First-principles data

## double perovskite Sr2NdSbO6
DFT-r2SCAN results
quadrupole coupling size (Sb): 15.6 MHz
highest NQR line (Sb): 4.13 MHz

## Ti3Pd2Zn (Pmmm)
DFT-r2SCAN results
quadrupole coupling size (Zn): 13.2 MHz
highest NQR line (Zn): 3.88 MHz

## Bi4GeTe6S (P-3m1)
r2SCAN+rVV10 results
quadrupole coupling size (S): 0.577 MHz
highest NQR line (S): 0.289 MHz

## Hf2ZrNiPd3As4 (Pm)
DFT-r2SCAN results
quadrupole coupling size (Ni): 14.9 MHz
highest NQR line (Ni): 7.64 MHz

## scheelite-type KReO4
DFT-r2SCAN results
quadrupole coupling size (Re): 177 MHz
highest NQR line (Re): 53.0 MHz
field gradient Vzz (O): 2.95 ×10²¹ V/m²
field gradient's asymmetry (O): 0.18
quadrupole coupling size (O): 1.83 MHz
highest NQR line (O): 0.544 MHz

## NbIBr3 (Immm)
r2SCAN+rVV10 results
quadrupole coupling size (I): 698 MHz
highest NQR line (I): 205 MHz

## Hf2TaZn (P4/mmm)
DFT-r2SCAN results
quadrupole coupling size (Ta): 1513 MHz
highest NQR line (Ta): 324 MHz
field gradient Vzz (Zn): -0.07 ×10²¹ V/m²
field gradient's asymmetry (Zn): 0.00
quadrupole coupling size (Zn): 0.195 MHz
highest NQR line (Zn): 0.058 MHz

## Ti3NiPt2GaAl2 (Amm2)
DFT-r2SCAN results
quadrupole coupling size (Ga): 17.4 MHz
highest NQR line (Ga): 8.88 MHz
field gradient Vzz (Al): 1.22 ×10²¹ V/m²
field gradient's asymmetry (Al): 0.33
quadrupole coupling size (Al): 4.32 MHz
highest NQR line (Al): 1.27 MHz

## LaCuIn2 (I4/mmm)
DFT-r2SCAN results
quadrupole coupling size (Cu): 2.89 MHz
highest NQR line (Cu): 1.44 MHz

## Hf4CuGaC2 (P-6m2)
DFT-r2SCAN results
quadrupole coupling size (Ga): 68.1 MHz
highest NQR line (Ga): 34.0 MHz
field gradient Vzz (C): 0.21 ×10²¹ V/m²
field gradient's asymmetry (C): 0.00

## SrTiO3 (R-3)
DFT-r2SCAN results
quadrupole coupling size (Ti): 0.783 MHz
highest NQR line (Ti): 0.168 MHz
field gradient Vzz (O): -0.71 ×10²¹ V/m²
field gradient's asymmetry (O): 0.60
quadrupole coupling size (O): 0.439 MHz
highest NQR line (O): 0.124 MHz

## NbCrGe (P-62m)
DFT-r2SCAN results
quadrupole coupling size (Cr): 2.61 MHz
highest NQR line (Cr): 1.34 MHz